Compound; Space group; Functional; Heat of formation [eV per atom]
Br6Cu2Ir; R-3; r²SCAN+D3(BJ); -0.6